Cu3P4O14 (No. 14) | r2SCAN meta-GGA | nearest-neighbour bond length d(P–O): 1.49 Å | nearest-neighbour bond length d(Cu–O): 1.83 Å
Sn2AuPd3 (No. 164) | r2SCAN meta-GGA | nearest-neighbour bond length d(Pd–Sn): 2.67 Å | nearest-neighbour bond length d(Pd–Au): 2.87 Å
Ti2Ni2InBi (I-42d) | r2SCAN meta-GGA | nearest-neighbour bond length d(Ti–Ni): 2.54 Å | nearest-neighbour bond length d(Ni–In): 2.58 Å | nearest-neighbour bond length d(Ni–Bi): 2.59 Å
Hf3Cu2Tl2Se8 (No. 12) | r2SCAN+rVV10 | nearest-neighbour bond length d(Cu–Se): 2.41 Å | nearest-neighbour bond length d(Hf–Se): 2.66 Å | nearest-neighbour bond length d(Tl–Se): 3.27 Å
K2CsP2 (No. 12) | r2SCAN+rVV10 | smallest phosphorus–phosphorus separation d_min: 2.16 Å | smallest potassium–potassium separation d_min: 3.27 Å | nearest-neighbour bond length d(Cs–K): 3.51 Å
FrClO4 (No. 137) | r2SCAN meta-GGA | nearest-neighbour bond length d(Cl–O): 1.45 Å | nearest-neighbour bond length d(Fr–O): 3.37 Å
Cu2Pd3Mg2 (No. 12) | r2SCAN meta-GGA | smallest copper–copper separation d_min: 2.44 Å | nearest-neighbour bond length d(Pd–Cu): 2.60 Å | nearest-neighbour bond length d(Mg–Cu): 2.68 Å
C12H9BrClN3O3 (No. 9) | r2SCAN+rVV10 | nearest-neighbour bond length d(C–Br): 1.84 Å
SnPd3Mg (No. 15) | r2SCAN meta-GGA | nearest-neighbour bond length d(Mg–Pd): 2.68 Å | nearest-neighbour bond length d(Pd–Sn): 2.68 Å
Sm2CoS2O14Te2 (No. 2) | r2SCAN+U | nearest-neighbour bond length d(S–O): 1.47 Å | nearest-neighbour bond length d(Te–O): 1.88 Å | nearest-neighbour bond length d(Co–O): 2.07 Å | nearest-neighbour bond length d(Sm–O): 2.33 Å
LaMoO4 (I41/a) | r2SCAN+U | nearest-neighbour bond length d(Mo–O): 1.85 Å | nearest-neighbour bond length d(La–O): 2.48 Å
La4GeTeS2 (P2/m) | r2SCAN+rVV10 | nearest-neighbour bond length d(La–S): 2.95 Å | nearest-neighbour bond length d(La–Ge): 3.05 Å | nearest-neighbour bond length d(La–Te): 3.17 Å
Li2AcReN4 (Pmn21) | r2SCAN meta-GGA | nearest-neighbour bond length d(Re–N): 1.81 Å | nearest-neighbour bond length d(Li–N): 2.02 Å | nearest-neighbour bond length d(Ac–N): 2.56 Å
Al2Ir3Sc (No. 123) | r2SCAN meta-GGA | nearest-neighbour bond length d(Ir–Al): 2.59 Å | nearest-neighbour bond length d(Sc–Ir): 2.76 Å
ordered SnTe0.5Se1.5 (No. 6) | r2SCAN+rVV10 | nearest-neighbour bond length d(Sn–Se): 2.71 Å | nearest-neighbour bond length d(Sn–Te): 2.89 Å
Mg3Au2In (Pmc21) | r2SCAN meta-GGA | nearest-neighbour bond length d(Mg–Au): 2.71 Å | nearest-neighbour bond length d(Au–In): 2.90 Å